DFT (r2SCAN) predicts that Hf2Ga3 (Fdd2) has a magnetic moment per formula unit of 0.00 μB. DFT (r2SCAN) gives Heusler Ru2MnGa a total spin moment per formula unit of 0.00 μB. hybrid DFT (HSE06) predicts that CaMnCr4Se8 (F-43m) (remark: another spin order may be lower) has a magnetic moment of 17.00 μB/formula unit. DFT (r2SCAN) gives monoclinic Tl2HgS2 (P21/c) a total spin moment of 0.00 μB per formula unit. r2SCAN+D4 gives rhombohedral (C2H3N)(CNI) (R3m) a magnetic moment of 0.00 μB per formula unit. r2SCAN+D4 predicts that PoO2 (Fm-3m) has a total magnetic moment per formula unit of 0.00 μB. DFT (r2SCAN) predicts that monoclinic NaTlFe2Se4 (C2) (remark: doubtful: it relaxed to a cell whose proportions differ from the given one's by over 8%) has a net magnetic moment of 0.00 μB/formula unit. DFT (r2SCAN) predicts that rhombohedral Ta2NbCo9 (R-3m) has a magnetic moment per formula unit of 5.62 μB. PBE+U predicts that MnZnO2 (P3m1) (remark: other calculations of this phase find no net moment) has a total magnetic moment of 5.00 μB per formula unit. r2SCAN-L predicts that tetragonal VFe8 (I4/mmm) (remark: doubtful) has a magnetic moment of 16.90 μB/formula unit. r2SCAN+U gives Cs4Fe3F10 (Cmce) a total magnetic moment of 0.00 μB/formula unit. r2SCAN+rVV10 predicts that ZnNiSb2S5 (Pm) has a magnetic moment of 0.00 μB/formula unit. DFT-PBEsol predicts that CsCl-type TaW has a net moment per formula unit of 0.00 μB. r2SCAN+U gives triclinic Cs23Ba3GdNi4F48 (P1) (remark: the magnetic order is undecided) a total spin moment of 7.00 μB/formula unit. DFT (r2SCAN) gives monoclinic Rb2Li4Gd4S9 (C2/m) a magnetic moment of 0.00 μB per formula unit. DFT-PBE gives hexagonal LaCo4B (P6/mmm) a net moment of 3.43 μB/formula unit.